Simulation summary

Cd12Gd3Ca in #187 by r2SCAN -> unit cell volume (16 atoms) 380.5 Å³